Simulation summary

DFT-r2SCAN predicts that Ta2WMo5 in Fmmm has a unit cell volume of 517.4 Å³, a number of formula units Z of 4 and a volume per atom of 16.17 Å³.

r²SCAN+rVV10 gives In2Ge3SiS2 in P3m1 a unit cell volume (8 atoms) of 194.2 Å³.